First-principles data

crystal & symmetry & theory & result \\
\hline
Al5Mg2Sc6Li5 & P4/mmm & PBEsol & unit-cell volume (Z = 1) 353.7 Å³ \\
Ni8La16O33 & I-4 & r2SCAN & unit cell volume (Z = 2) 1514 Å³ \\
Ge2Si5 & Cm & PBEsol & unit cell volume (Z = 4) 584.1 Å³ \\
TiGaB & P-6m2 & MACE-MPA-0 (machine-learned potential) & conventional cell volume 36.85 Å³; number of formula units Z 1; volume per atom 12.28 Å³ \\
TiNa2N2 & Ibam & HSEsol & cell volume V (Z = 4) 286.6 Å³ \\
Zn3N2 & C2/m & r2SCAN+D4 & unit-cell volume (Z = 6) 324.8 Å³ \\
PdNbZr2 & P4/mmm & MACE-MPA-0 (machine-learned potential) & unit cell volume (Z = 1) 78.11 Å³ \\
Ca2ThP2 & R-3m & r2SCAN+rVV10 & cell volume (hexagonal axes, Z = 3) 447.6 Å³; volume per atom 29.84 Å³ \\
CaIrZnGa & Amm2 & r2SCAN & unit cell volume (Z = 4) 305.4 Å³ \\
Mg4P2O & I4/mmm & HSE06 & cell volume V (Z = 2) 216.3 Å³; volume per atom 15.45 Å³ \\
AgYSeS & Cm & PBEsol & volume of the unit cell (16 atoms) 376.2 Å³; volume per atom 23.51 Å³ \\
HgSn5Se6 & C2/m & PET-MAD-S 1.6 (machine-learned potential) & volume of the unit cell 639.5 Å³; number of formula units Z 2 \\